DFT results

formula & symmetry & functional & result \\
\hline
La3BiTe6 & #36 & r2SCAN+rVV10 & Bi–Te nearest-neighbor distance 2.94 Å; La–Te nearest-neighbor distance 3.18 Å \\
BaPdGeSi2 & #107 & DFT (r2SCAN) & Pd–Si nearest-neighbor distance 2.46 Å; Ge–Si nearest-neighbor distance 2.64 Å; Ba–Ge nearest-neighbor distance 3.35 Å \\
CsNa3P4O12·4H2O & #44 & DFT (r2SCAN) & H–O nearest-neighbor distance 0.97 Å; P–O nearest-neighbor distance 1.48 Å; Na–O nearest-neighbor distance 2.35 Å; Cs–O nearest-neighbor distance 3.09 Å \\
HgVBr2 & #13 & r2SCAN+U+rVV10 & V–Br nearest-neighbor distance 2.63 Å; nearest-neighbour spacing d(Hg–Hg) 3.70 Å \\